With GGA-PBEsol, we obtain for hexagonal HfTi2 in P6/mmm, no. 191 a volume of the unit cell of 54.81 Å³ and a number of atoms in the cell of 3. With r²SCAN, we obtain for monoclinic CsNb2O5F in Cc, no. 9 a volume of the unit cell (Z = 4) of 591.5 Å³. With r²SCAN+rVV10, we obtain for Sn2HgO2Cl2 in C2/m a volume of the unit cell (14 atoms) of 297.5 Å³. Calculations on orthorhombic NaSn2 in Fmmm, no. 69 with GGA-PBE yield a volume of the unit cell of 348.2 Å³ and a number of formula units Z of 4. With r²SCAN, we obtain for kesterite copper zinc germanium sulfide in I-4, no. 82 a volume of the unit cell (Z = 2) of 296.8 Å³ and a volume per atom of 18.55 Å³. Calculations on hexagonal Ti3HgC2 in P63/mmc, no. 194 with r²SCAN yield a volume of the unit cell (12 atoms) of 158.3 Å³. With r²SCAN+D3(BJ), we obtain for tetragonal MgSnO2 in P4mm, no. 99 a volume of the unit cell (4 atoms) of 68.91 Å³. With MACE-MPA-0 (machine-learned potential), we obtain for monoclinic Zr2SiGe3 in Cm, no. 8 a volume of the unit cell of 427.4 Å³ and a number of formula units Z of 4. Calculations on Cu3Au-type Pt3Cd with LAK yield a volume of the unit cell (4 atoms) of 68.34 Å³. Calculations on hexagonal LaZnSi in P-6m2, no. 187 with r²SCAN yield a volume of the unit cell (Z = 1) of 67.86 Å³. Calculations on monoclinic MgZnSbN3 in Cc, no. 9 with r²SCAN yield a volume of the unit cell (24 atoms) of 317.0 Å³. Calculations on orthorhombic La2Ag3Cu3Al4 in Amm2, no. 38 with r²SCAN yield a volume of the unit cell of 445.0 Å³ and a number of formula units Z of 2. With PET-OMAD-S (machine-learned potential), we obtain for cubic Al2PAs in P213, no. 198 a volume of the unit cell (16 atoms) of 316.2 Å³ and a volume per atom of 19.76 Å³. Calculations on triclinic MgV2O4 in P1, no. 1 with r²SCAN+U yield a volume of the unit cell of 596.4 Å³ and a number of formula units Z of 8. Calculations on rhombohedral Yb2BiTe in R-3m, no. 166 with r²SCAN (remark: doubtful: it relaxed to a cell whose proportions differ from the given one's by over 8%) yield a volume of the unit cell (hexagonal axes) of 381.7 Å³ and a number of formula units Z of 3. Calculations on orthorhombic Ag2Nb2Se5S in Amm2, no. 38 with PET-OMAD-S (machine-learned potential) yield a volume of the unit cell of 398.2 Å³ and a number of formula units Z of 2.